HSE run on ThAsBr (Pmmn) finished: calculated smallest direct band-gap energy Eg,dir = 1.63 eV
r²SCAN+rVV10 run on TaNaSe2 (P6_3/mmc) finished: net magnetic moment μ = 0.00 μB/atom